Computed values

rock-salt strontium monoxide (Fm-3m, cubic)
functional: DFT-r2SCAN
unit-cell volume: 137.4 Å³
number of formula units Z: 4

Sr2HgSb2 (Cmc2_1, orthorhombic)
functional: r²SCAN+rVV10
unit cell volume (20 atoms): 661.6 Å³

CuAuCl4 (C2/c, monoclinic)
functional: optB86b-vdW
unit cell volume (24 atoms): 608.6 Å³

Pb4HgSe5 (I4/mmm, tetragonal)
functional: DFT-PBEsol
volume of the unit cell: 548.6 Å³
number of formula units Z: 2

Sc5Cu2Bi (I4/mcm)
functional: DFT-r2SCAN
unit cell volume (32 atoms): 673.3 Å³

LiCrO2 (C2/c)
functional: r²SCAN+U
unit cell volume: 273.3 Å³
number of formula units Z: 8

C49 hafnium disilicide
functional: DFT-r2SCAN
unit cell volume: 194.2 Å³
number of atoms in the cell: 12

SbTe5 (P2/m, monoclinic)
functional: r²SCAN+rVV10
unit cell volume (6 atoms): 190.1 Å³

corundum diiridium trioxide
functional: r²SCAN+D3(BJ)-ATM
cell volume (hexagonal axes): 328.2 Å³
number of formula units Z: 6

MgY2Ag (P4mm, tetragonal)
functional: PET-OMat-S (machine-learned potential)
unit cell volume (4 atoms): 102.9 Å³

PbMn7O12 (Im-3)
functional: DFT-r2SCAN
unit-cell volume (40 atoms): 408.0 Å³

Cs2MnI6 (Fm-3m, cubic)
functional: PET-OMat-S (machine-learned potential)
unit cell volume (Z = 4): 1609 Å³

La2Cu2GeSn (P-6m2, hexagonal)
functional: DFT-PBEsol
cell volume V: 136.2 Å³
number of formula units Z: 1
volume per atom: 22.70 Å³

sodium aluminum hexafluoride (C2/m, monoclinic)
functional: r²SCAN+rVV10
volume of the conventional unit cell (20 atoms): 277.6 Å³

Ir3Ge (I4/mcm)
functional: PET-OMat-S (machine-learned potential)
unit cell volume: 233.7 Å³
number of formula units Z: 4

K2CdZnF6 (Fm-3m, cubic)
functional: DFT-HSE06
unit cell volume: 610.4 Å³
number of formula units Z: 4